crystal	functional	remark	result	observed
film of Cu2O(110) (Pn-3m) on PbSe(110) (Fm-3m)	r2SCAN+rVV10 with HSE06 band edges	-	barrier height for electrons going from PbSe to Cu2O 1.45 eV	-
film of HfSe3(001) (P21/m) on GeTe(11-20) (R3m)	r2SCAN+rVV10 with HSE06 band edges	-	barrier height for electrons going from GeTe to HfSe3 -0.36 eV	-
F-43m BeTe(100) on F-43m GaAs(100), fit 2	r2SCAN+rVV10 with HSE06 band edges	this method missed its lab check	barrier height for electrons going from GaAs to BeTe 1.07 eV	-
film of CuInSe2(110) (I-42d) on CdS(110) (F-43m)	r2SCAN+rVV10 with HSE06 band edges	this method missed its lab check	barrier height for electrons going from CdS to CuInSe2 -0.23 eV	the interface of CdS with CuInSe2: conduction band offset 0 eV (in size, film, Cu-poor polycrystalline CuInSe2, chemical-bath CdS, S/Se intermixed interface, inverse photoemission and photoemission)
F-43m InP(110) on I-42d CuAlTe2(110)	r2SCAN+rVV10 with HSE06 band edges	this method missed its lab check	barrier height for electrons going from CuAlTe2 to InP -1.14 eV	-
film of Ge(110) (Fd-3m) on ZnSe(110) (F-43m)	r2SCAN+rVV10 with HSE06 band edges	this method missed its lab check	barrier height for electrons going from ZnSe to Ge -0.12 eV	the interface of Ge with ZnSe: conduction band offset 0.51 eV (in size, average value, amorphous and crystalline Ge, photoemission)